Simulation summary

Task: estimate the DFT-r2SCAN result for La2Rh3Ga2 [Cmcm].
Answer: Bader partial charge averaged over La sites 1.47 e, Bader partial charge averaged over Rh sites -1.06 e and Bader partial charge averaged over Ga sites 0.11 e

Task: estimate the DFT-r2SCAN result for Y5Ge2O12 [C2/m, monoclinic].
Answer: elastic stiffness constant C46 5.1 GPa

Q: What does DFT-r2SCAN give for CuBa2SbO6 [I4/mmm, tetragonal]?
A: The number of 5p electrons per barium atom in filled states is 5.9, the band center ε_5p − EF of occupied Ba states is -10.51 eV, the number of 3d electrons per copper atom in filled states is 9.0, the band center ε_3d − EF of occupied Cu states is -2.96 eV, the number of 5s electrons per antimony atom in filled states is 0.7 and the band center ε_5s − EF of occupied Sb states is -8.32 eV.

Q: What does PBEsol+DMFT give for CoRuHfSc [P4mm, tetragonal]?
A: The max. long-lived d moment (PM state) is 0.234 μB, the largest instantaneous d-electron local moment is 1.452 μB and the m*/m_band is 1.391.